DFT results

CsNa2BiBr6 (cesium sodium bismuth bromide) (space group R3), (0001) plane strained biaxially by -2.4% / GGA-PBEsol / frequency of the lowest Γ-point optical mode (negative values denote imaginary frequencies) 29.87 cm⁻¹ / mean electronic dielectric constant ε∞ 3.558 / isotropically averaged refractive index n(λ → ∞) 1.886 / optical anisotropy Δn (ne − no) -0.009
intermetallic FeNi4 (space group I4/m) / r²SCAN / frequency of the lowest Γ-point optical mode (negative values denote imaginary frequencies) 182.8 cm⁻¹
intermetallic CuAl (space group P4/mmm) / DFT-LDA / frequency of the lowest Γ-point optical mode (negative values denote imaginary frequencies) 237.8 cm⁻¹
InGa4As2Sb3 (space group Imm2), (001) plane strained biaxially by -1% / GGA-PBEsol / frequency of the lowest Γ-point optical mode (negative values denote imaginary frequencies) 38.15 cm⁻¹
Hf2V2C3N (space group Pmmm) / GGA-PBEsol / frequency of the lowest Γ-point optical mode (negative values denote imaginary frequencies) 125.9 cm⁻¹
In5AlP4As2 (space group P3m1), (0001) plane strained biaxially by +1.6% / GGA-PBEsol / frequency of the lowest Γ-point optical mode (negative values denote imaginary frequencies) 31.78 cm⁻¹
intermetallic Co3PtAl2 (space group Cm) / EAM (force field) (remark: doubtful: it relaxed to a cell whose proportions differ from the given one's by over 8%) / frequency of the lowest Γ-point optical mode (negative values denote imaginary frequencies) 88.84 cm⁻¹
Ga4B2PSb5 (space group P3m1) / MACE-MPA-0 (machine-learned potential) / frequency of the lowest Γ-point optical mode (negative values denote imaginary frequencies) 30.66 cm⁻¹